{"compound": "Mn3Fe2Ni2", "space_group": "Imm2", "system": "at 20 gigapascals", "method": "GGA-PBEsol", "remark": "doubtful", "longest Ni–neighbour distance in the first coordination sphere [Å]": 2.421, "ΔV/V0 [%]": -8.592}